Simulation summary

Crystal & Theory & Remark & Computed Tauc band gap [eV] & n at 633 nm \\
\hline
amorphous Hf60Al15Zr13Y12 oxide & r2SCAN with HSE06's shift & a learned potential made the glass & 5.339 & 2.056 \\